DFT results

At the r²SCAN level, AuPd3 in Cmmm (at 4.5 GPa) shows a largest Au–ligand distance in the first coordination shell of 2.782 Å and a ΔV/V0 of -2.366 %.